First-principles data

ScSe (P6_3/mmc) / GGA-PBEsol / bulk modulus: 91 GPa
Cu2HgGeS4(110) [I-42m] on a SiC2N4(110) [Pn-3m] substrate / r²SCAN+rVV10 with HSE06 band edges / valence offset (film less substrate): 2.79 eV / conduction offset (film less substrate): -1.69 eV
BiBr3 (P2_1/c), +1% uniaxial strain along [010] / vdW-DF2 / mean electron effective mass: 0.66 electron masses
C4H3NO3 (P2_1/c) / r²SCAN+rVV10 / bulk over shear modulus: 2.78 / longitudinal sound speed: 4.06 km/s / transverse sound speed: 2.00 km/s / mean sound speed: 2.25 km/s / Debye temperature: 316 K / minimum lattice thermal conductivity: 1.0 W/(m K)
Ti2PdGe2 (C2/m) / r²SCAN / shear modulus: 51.3 GPa / Young's modulus: 138 GPa / Poisson ratio: 0.34 / density: 7.21 g/cm³ / hydrostatic bulk modulus: 147 GPa / universal anisotropy index: 0.96
TiPdSi (P-6m2) / HSE / formation energy: -0.84 eV per atom
InTa3(PO4)6 (Pc) / r²SCAN / electron density of states mass: 6.7 m_e / effective density of conduction states at 300 K: 4.4e+20 per cm³ / distance to the next conduction band: 0.00 eV / hole mass: 19 m_e / hole density of states mass: 11 m_e / effective density of valence states at 300 K: 9.7e+20 per cm³
CsGeTaS5 (P-1), electrons in the conduction band / HSE06 + SOC / Seebeck coefficient at 900 K (doping 1e+18 per cm³): -640 μV/K / Seebeck coefficient at 900 K (doping 1e+19 per cm³): -442 μV/K / Seebeck coefficient at 900 K (doping 1e+20 per cm³): -245 μV/K / Seebeck coefficient at 900 K (doping 1e+21 per cm³): -56 μV/K